{"compound": "Sb2OF8", "space_group": "C2/m", "method": "r²SCAN+rVV10", "Vzz(Sb) [×10²¹ V/m²]": 19.8, "ηQ(Sb)": 0.82, "modulus of the antimony nuclear quadrupole coupling e²Qq/h [MHz]": 260, "highest-frequency Sb NQR line [MHz]": 70.9, "Vzz(O) [×10²¹ V/m²]": 17.9, "ηQ(O)": 0.16}
{"compound": "hexagonal Ru(10-11)/monoclinic ZrO2(110) stack", "method": "r²SCAN+rVV10 with HSE06 band edges", "remark": "this method failed a lab check: a barrier's change between two metals on one substrate", "n-type Schottky barrier [eV]": 1.90, "p-type Schottky barrier [eV]": 3.30}
{"compound": "SrCoSi3", "space_group": "I4mm, tetragonal", "method": "r2SCAN", "bulk modulus K [GPa]": 103}
{"compound": "Cu2As2O7", "space_group": "C2/c, monoclinic", "method": "r2SCAN", "As–O nearest-neighbor distance [Å]": 1.65, "Cu–O nearest-neighbor distance [Å]": 1.91}
{"compound": "Zr2MnRu", "space_group": "Fm-3m, cubic", "method": "r2SCAN", "real permittivity ε′ at 633 nm": 0.38, "Im(ε) at 633 nm": 20}
{"compound": "pseudocubic Si3P4", "space_group": "P-43m", "system": "Ge on P's site", "method": "HSE06", "(+/0) CTL above the VBM [eV]": 0.49, "donor ionization energy (+/0) [eV]": 0.53}
{"compound": "ZrAuGe", "space_group": "Pnma, orthorhombic", "method": "r2SCAN", "real permittivity ε′ at 633 nm": 8.5, "Im(ε) at 633 nm": 22}
{"compound": "MoO3", "space_group": "Pna2_1, orthorhombic", "system": "W replacing Mo", "method": "r²SCAN with HSE06 band edges", "number of singly occupied orbitals in the +3 charge state": 1, "number of singly occupied orbitals in the +2 charge state": 0.00, "number of singly occupied orbitals in the 0 charge state": 0.00}
{"compound": "Cs2Na12S7", "space_group": "P-3, trigonal", "method": "r2SCAN", "distance to the convex hull [meV per atom]": 27, "energy of cohesion [eV per atom]": 2.92, "density ρ [g cm⁻³]": 2.53}
{"compound": "MgInF3", "space_group": "C2/m", "method": "r²SCAN+rVV10 shifted to the HSE06 gap", "direct absorption onset at α = 1 μm⁻¹ [eV]": 3.23, "theoretical blueshift of the absorption onset from the bandgap [eV]": 0.34, "direct absorption onset at α = 10 μm⁻¹ [eV]": 3.25, "direct contribution to the absorption coefficient at 589 nm [per μm]": 0.00, "ideal solar cell efficiency for a 0.5 μm thick absorber with direct absorption only [%]": 2.3}
{"compound": "ZrW2O8", "space_group": "Pmn2_1, orthorhombic", "method": "r2SCAN", "second-order elastic constant C11 [GPa]": 127, "second-order elastic constant C12 [GPa]": 63.7, "second-order elastic constant C13 [GPa]": 48.4, "second-order elastic constant C22 [GPa]": 93.0, "second-order elastic constant C23 [GPa]": 52.8, "second-order elastic constant C33 [GPa]": 136}
{"compound": "Ba8GdZrTi5TaO24", "space_group": "Cm, monoclinic", "method": "r2SCAN", "remark": "the magnetic order is undecided", "net magnetic moment μ [μB per atom]": 0.2}
{"compound": "LaFeNi2", "space_group": "P6_3/mmc, hexagonal", "method": "r2SCAN", "R at λ = 450 nm [%]": 53, "R at λ = 550 nm [%]": 58, "R at λ = 633 nm [%]": 53, "R at λ = 650 nm [%]": 52}
{"compound": "PdPtZn3", "space_group": "Cmcm, orthorhombic", "method": "r2SCAN", "ΔEf [eV per atom]": -0.5}
{"compound": "LiTi2C", "space_group": "R-3m", "method": "PET-OMat-S (machine-learned potential)", "lowest zone-center optical phonon frequency (negative if imaginary) [cm^-1]": 118.8}
{"compound": "CaGa2P2", "space_group": "P63/mmc", "method": "r²SCAN with spin–orbit coupling", "remark": "The undoped crystal's own electrons and holes change the coefficient by 10 μV/K or more up to 10¹⁸ per cm³ at 600 K and up to 10¹⁹ at 900 K, and the second set's often at heavier doping and lower temperature too. Those values hang on the gap, and on giving electrons and holes the same relaxation time. r2SCAN usually makes a gap too narrow. HSE06 gives these bands a gap of 0.76 eV", "a-axis Seebeck coefficient αa (undoped, T = 300 K) [uV/K]": -331, "a-axis Seebeck coefficient αa (undoped, T = 600 K) [uV/K]": -258, "a-axis Seebeck coefficient αa (undoped, T = 900 K) [uV/K]": -226, "undoped thermopower at 300 K with ∇T along c [uV/K]": 725, "undoped thermopower at 600 K with ∇T along c [uV/K]": 384, "undoped thermopower at 900 K with ∇T along c [uV/K]": 273}